Calculated properties

AgLi3Cl4 (Pmn21, orthorhombic) / r²SCAN / mean Bader charge on lithium atoms: 0.90 e / mean Bader charge on silver atoms: 0.58 e / mean Bader charge on chlorine atoms: -0.82 e
Zn3PuAs3 (R-3, rhombohedral) / r²SCAN / mean Bader charge on plutonium atoms: 1.54 e / mean Bader charge on zinc atoms: 0.55 e / mean Bader charge on arsenic atoms: -1.06 e
ScBaNaSi2O7 (P21/m, monoclinic) / r²SCAN / mean Bader charge on sodium atoms: 0.90 e / mean Bader charge on barium atoms: 1.63 e / mean Bader charge on scandium atoms: 2.17 e / mean Bader charge on silicon atoms: 3.31 e / mean Bader charge on oxygen atoms: -1.62 e
Mn3CaO5 (P21/m, monoclinic) / r2SCAN+U / mean Bader charge on calcium atoms: 1.58 e / mean Bader charge on manganese atoms: 1.69 e / mean Bader charge on oxygen atoms: -1.33 e
In2ZnTi5 (I4/mmm, tetragonal) / r²SCAN / mean Bader charge on titanium atoms: 0.62 e / mean Bader charge on zinc atoms: -1.45 e / mean Bader charge on indium atoms: -0.83 e
cobalt sulfate (CoSO4) (P3121, trigonal) / r2SCAN+U / mean Bader charge on cobalt atoms: 1.49 e / mean Bader charge on sulfur atoms: 4.10 e / mean Bader charge on oxygen atoms: -1.40 e
RhCaLiF6 (P-31c, trigonal) / r²SCAN / mean Bader charge on lithium atoms: 0.92 e / mean Bader charge on calcium atoms: 1.71 e / mean Bader charge on rhodium atoms: 1.67 e / mean Bader charge on fluorine atoms: -0.72 e
PtScCa (P4/nmm, tetragonal) / r²SCAN / mean Bader charge on calcium atoms: 1.35 e / mean Bader charge on scandium atoms: 1.48 e / mean Bader charge on platinum atoms: -2.82 e
C12H14Br2N2O4Zn (P-1, triclinic) / r2SCAN+rVV10 / mean Bader charge on nitrogen atoms: -0.78 e / mean Bader charge on hydrogen atoms: 0.10 e / mean Bader charge on zinc atoms: 1.15 e / mean Bader charge on carbon atoms: 0.33 e / mean Bader charge on oxygen atoms: -0.93 e / mean Bader charge on bromine atoms: -0.62 e
PtFeV6 (Pm-3, cubic) / r²SCAN / mean Bader charge on vanadium atoms: 0.61 e / mean Bader charge on iron atoms: -1.30 e / mean Bader charge on platinum atoms: -2.35 e
AgTl3Na2Cl6 (C2/m, monoclinic) / r2SCAN+rVV10 / mean Bader charge on sodium atoms: 0.88 e / mean Bader charge on thallium atoms: 0.71 e / mean Bader charge on silver atoms: 0.62 e / mean Bader charge on chlorine atoms: -0.75 e
In6ZrSc5 (Immm, orthorhombic) / r²SCAN / mean Bader charge on scandium atoms: 1.26 e / mean Bader charge on zirconium atoms: 0.81 e / mean Bader charge on indium atoms: -1.18 e
Ir6Rh5Co (Immm, orthorhombic) / r²SCAN / mean Bader charge on cobalt atoms: 0.57 e / mean Bader charge on rhodium atoms: 0.09 e / mean Bader charge on iridium atoms: -0.17 e
IrSb2 (Pnnm, orthorhombic) / r²SCAN / mean Bader charge on iridium atoms: -0.87 e / mean Bader charge on antimony atoms: 0.43 e
InNaRb2Br6 (I4/m, tetragonal) / r2SCAN+rVV10 / mean Bader charge on rubidium atoms: 0.87 e / mean Bader charge on sodium atoms: 0.87 e / mean Bader charge on indium atoms: 1.56 e / mean Bader charge on bromine atoms: -0.69 e
Ru5Ta (P-62m, hexagonal) / r²SCAN / mean Bader charge on tantalum atoms: 1.36 e / mean Bader charge on ruthenium atoms: -0.27 e